Au12Zn6In in R-3 | r2SCAN | Bader partial charge averaged over Au sites: -0.38 e | Bader partial charge averaged over Zn sites: 0.61 e | Bader partial charge averaged over In sites: 0.91 e